We ran HSE06+D3(BJ) on a Ge-on-Sn substitution (Ge(Sn)) in monoclinic HfTaSn2S8 [C2/m] (1-in-4 replacement) and found that its ΔE_sub is 0.63 eV.
When orthorhombic VFe4Ni3 [Immm] is calculated with r2SCAN, the vanadium 3d density of states at the Fermi energy per eV per vanadium atom is 0.68, the iron 3d density of states at the Fermi energy per eV per iron atom is 0.37 and the nickel 3d density of states at the Fermi energy per eV per nickel atom is 0.31.